Computed values

With vdW-DF-cx, we obtain for 1T-platinum(IV) sulfide [P-3m1] a unit cell volume (3 atoms) of 52.68 Å³.
With DFT-HSE06, we obtain for NiCu6Al [P4/mmm] a cell volume V (Z = 1) of 95.67 Å³ and a volume per atom of 11.96 Å³.